Computed values

We ran r²SCAN on BaBr2·H2O (space group Pnma, #62) and found that its conduction-band effective mass is 0.36 m_e.
We ran r²SCAN+D3(BJ) on K2O4PTl (space group Imm2, #44) (+1.5% (001) biaxial strain) and found that its conduction-band effective mass is 0.95 m_e.